First-principles data

Crystal & Space group & Case & Method & Remark & Result \\
\hline
Zn2K2Te2S & C2/m, #12 & - & r2SCAN+rVV10 shifted to the HSE06 gap & - & refractive index at long wavelengths 2.33; electronic permittivity 5.45; refractive index at 589 nm 2.51; birefringence at long wavelengths 0.120; birefringence at 589 nm 0.190; onset of direct absorption at 1 per μm 2.70 eV \\
BaCaMg2 & P4/mmm & - & HSE06 & - & formation energy -0.03 eV per atom \\
Ca3PbH2 & Cmcm & - & r2SCAN & - & bulk modulus 37 GPa \\
IrY3Ca & P21/m, #11 & - & r2SCAN & - & field gradient Vzz (Ca) -1.14 ×10²¹ V/m²; field gradient's asymmetry (Ca) 0.26; quadrupole coupling size (Ca) 1.12 MHz; highest NQR line (Ca) 0.238 MHz \\
LN-type TiZnO3 & - & Al_{Zn} center & r2SCAN with HSE06 band edges & further charges may be stable & transition level above valence band (+1/0) 3.81 eV; transition level below conduction band (+1/0) 0.76 eV \\
epsilon-InSe & P-6m2 & - & strained cells' levels (r2SCAN, without spin-orbit coupling) & - & holes' deformation potential 2.8 eV \\
InCdHgAgS4 & I-4, #82 & - & r2SCAN+rVV10 & - & volume 24.8 Å³ per atom \\
Rb2CsP & Fm-3m, #225 & - & SG4 & - & hole mass (harmonic mean over directions) 0.827 m_e; shear modulus (Hill average) 6.82 GPa; Young's modulus (Hill average) 17.71 GPa; elastic constant C11 19.51 GPa; elastic constant C12 12.32 GPa \\